Ag2TaNbO6 (Cm) / MACE-MPA-0 (machine-learned potential) (remark: doubtful) / cell volume 262.5 Å³ / number of atoms in the cell 20
Ba2GaFe3O8 (P3) / r2SCAN (remark: not the ground state) / conventional cell volume 228.8 Å³ / number of formula units Z 1
MoRh6Ga (P4/mmm) / HSE06 / conventional cell volume (8 atoms) 109.4 Å³
Co7Al (Fm-3m) / PBEsol / conventional cell volume 343.1 Å³ / number of atoms in the cell 32
ZnMnTeO6 (P321) / r²SCAN+U / unit cell volume 282.7 Å³ / number of atoms in the cell 27 / volume per atom 10.47 Å³
calcite lutetium borate (R-3c) / r2SCAN / unit cell volume (hexagonal axes, Z = 6) 338.1 Å³
B4NPAs2 (R3m) / PET-MAD-S 1.6 (machine-learned potential) / unit cell volume (hexagonal axes, 24 atoms) 270.4 Å³
CoCrO3 (R-3) / revPBE0 / volume of the unit cell (hexagonal axes, Z = 6) 274.3 Å³